Simulation summary

According to HSE06+BSE, cubic perovskite KYbF3 has an extinction coefficient κ (λ = 193 nm) of 0.000.